Simulation summary

DFT (r2SCAN) run on ordered MgS₀.₇₅Te₀.₂₅ (space group P3m1, no. 156) finished: cell volume V = 200.3 Å³, number of atoms in the cell = 8
rVV10 run on C₂₃H₁₂F₃NO₆Se₄ (space group P1̄, no. 2) finished: cell volume V = 1135 Å³, number of formula units Z = 2